Q: What does r²SCAN give for HfTiGe2O8 (P2/c) (SL with (m, n) = (2, 2))?
A: The mean distance from Hf to its 8 nearest neighbours is 2.174 Å and the mean distance from Ti to its 8 nearest neighbours is 2.117 Å.